monoclinic Mn$_2$Zr$_3$Se$_8$ (C2/m, #12)
functional: r2SCAN+rVV10
EFG V$_{zz}$ (Mn): 0.80 ×10²¹ V/m²
Mn quadrupolar asymmetry parameter η$_Q$: 0.03
Mn NQCC (absolute value): 6.41 MHz
highest pure quadrupole resonance frequency of manganese: 1.92 MHz

Be4AgSbO7 (P6_3mc)
functional: r2SCAN+SOC
spin-splitting energy ΔE (VB): 0.00 meV
CB spin splitting: 0.00 meV

tetragonal ScMoN (P4/nmm, #129)
functional: r²SCAN
formation energy from the elements: -1.3 eV per atom

orthorhombic Pb$_2$BiInS$_5$ (Cmc2$_1$, #36)
functional: r2SCAN+rVV10
atomic volume: 25 Å^3/atom

Sr4GaSn (C2/c)
functional: r²SCAN
resistivity–mean free path product along the worst axis: 239 ×10⁻¹⁶ Ω m²

rhombohedral Cu$_4$SbP$_{10}$ (R3m, #160)
functional: r²SCAN
number of electrons in occupied 3d states per Cu atom: 9.7
copper 3d band centre (filled states only, Fermi level at zero): -3.54 eV
number of electrons in occupied 5s states per Sb atom: 1.8
antimony 5s band centre (filled states only, Fermi level at zero): -9.65 eV
number of electrons in occupied 5p states per Sb atom: 3.1
antimony 5p band centre (filled states only, Fermi level at zero): -3.79 eV

TaWMo2S8 (Pm), neutral S vacancy (site 4 of 8), 24-atom cell
functional: r2SCAN+D3(BJ)
density of states within about 0.4 eV of the Fermi energy: 0.280 states/eV per atom

V6CrSi (Pm-3)
functional: r²SCAN
CIE 1976 lightness: 83
redness (a*): -2
color parameter b*: 4
C*: 5

cubic Ti$_3$AuH$_3$ (Pm$\bar{3}$n, #223)
functional: r²SCAN
ħω_p (intraband, unscreened): 3.30 eV
lowest plasmon energy: 12.99 eV
quasi-static Q$_{LSPR}$ (−ε$_1$/ε$_2$) at 633 nm: 0.04
absorptance averaged over the solar spectrum in the opaque limit: 43 %
T$_{vis}$ of a 10 nm film: 24 %
mean imaginary dielectric constant ε₂ due to interband transitions at wavelengths of 800 to 2500 nm: 36

CsGdHgSe3 (Cmcm)
functional: vdW-DF3-opt2
spin magnetic moment of Gd: 6.89 Bohr magnetons

rubidium lanthanum uranium selenide Rb2La2USe6 (C2/m)
functional: r2SCAN+rVV10 shifted to the HSE06 gap
refractive index extrapolated to infinite wavelength: 2.10
ion-clamped dielectric constant: 4.42
RI at 589 nm: 2.19
long-wavelength refractive-index anisotropy: 0.159
birefringence at 589 nm: 0.195
photon energy at which the direct absorption coefficient reaches 1 μm⁻¹: 3.52 eV

NaScW2O8 (P2/c), no spin
functional: r²SCAN
ρ: 6.59 g/cm³
atomisation energy per atom: 6.33 eV per atom
expt.: NaScW2O8 (P2/c): density = 6.34 g/cm³ (single crystal)

monoclinic Sr$_8$MgAu$_2$ (C2/m, #12)
functional: r²SCAN
plasma frequency: 2.07 eV
r.m.s. Fermi speed: 2.83 ×10⁵ m/s
ρ·λ: 36.0 ×10⁻¹⁶ Ω m²
lowest free-carrier plasma energy: 1.79 eV
Drude plasma energy (maximum over directions): 2.26 eV
ρ$_{0λ}$ along the best axis: 31.1 ×10⁻¹⁶ Ω m²

monoclinic MgV$_2$Cl$_6$ (C2/m, #12), two-dimensional crystal, 1 ML
functional: rVV10
remark: not the ground state
cleavage energy: 0.3 J/m²

monoclinic SrLaCoRuO$_6$ (Pc, #7)
functional: r2SCAN+U
Weiss temperature θ$_W$: -19 K

cubic La$_2$Zr$_2$O$_7$ (Fd$\bar{3}$m, #227), Mg on the La site (Mg$_\text{La}$)
functional: r2SCAN with HSE06 band edges
remark: further charges may be stable
zero-phonon line energy E$_{ZPL}$ for capture of an electron by the defect with charge 0: 4.78 eV
Franck–Condon shift for electron capture at charge 0: 1.26 eV
mean phonon energy E$_{ph}$ for capture of an electron by the 0 charge state: 51 meV
Huang–Rhys factor (lower bound) for electron capture in the 0 charge state: 24.9
classical barrier for nonradiative electron capture in the 0 charge state: 2.44 eV
vertical emission energy for radiative electron capture by the 0 state: 3.52 eV

KHoS$_2$ (0001) (R$\bar{3}$m) grown on MoTe$_2$ (0001) (P6$_3$/mmc)
functional: r2SCAN+rVV10 with HSE06 band edges
remark: 4f levels left out
valence-band offset (KHoS$_2$ minus MoTe$_2$): 0.716 eV
conduction-band offset (KHoS$_2$ minus MoTe$_2$): 2.69 eV

tetragonal Zr$_4$PdPt (P4/mmm, #123)
functional: GGA-PBEsol
formation energy from the elements: -0.6 eV per atom

tetragonal Cs$_7$Cd$_3$Br$_{13}$ (I4/mcm, #140)
functional: r2SCAN+rVV10
number of electrons in occupied 5p states per Cs atom: 6.0
band center ε_5p − E$_{VBM}$ of occupied Cs states: -6.56 eV
number of electrons in occupied 4d states per Cd atom: 10
band center ε_4d − E$_{VBM}$ of occupied Cd states: -7.06 eV
number of electrons in occupied 4p states per Br atom: 5.7
band center ε_4p − E$_{VBM}$ of occupied Br states: -1.00 eV

monoclinic Ni$_3$GeSe$_2$S$_2$ (C2, #5)
functional: r²SCAN
energy above the convex hull: 84 meV atom⁻¹
atomisation energy per atom: 3.93 eV per atom
ρ: 5.25 g/cm³

tetragonal TiIr$_2$Ga (I4/mmm, #139), -2% axial strain in the [001] direction
functional: HSE12s
density of states within about 0.2 eV of the Fermi energy: 0.189 states/eV per atom
mean Fermi velocity ⟨v$_F$⟩: 8.881 10⁵ m/s
strain energy: 5.470 meV atom⁻¹
uniaxial stress σ (positive in tension): -6.210 GPa

monoclinic K$_5$NaCl$_6$ (C2/m, #12)
functional: r²SCAN
band gap E$_g$ neglecting spin-orbit coupling (r2SCAN): 5.86 eV

NiAu2CuSn2 (Immm)
functional: r²SCAN
largest Au–ligand distance in the first coordination shell: 2.889 angstrom

Pt5Zn4In (P4/mmm)
functional: r²SCAN
partial DOS of Pt 5d states at E$_F$ per eV and Pt atom: 0.17
partial DOS of Zn 3d states at E$_F$ per eV and Zn atom: 0.008
partial DOS of In 5s states at E$_F$ per eV and In atom: 0.036
partial DOS of In 5p states at E$_F$ per eV and In atom: 0.24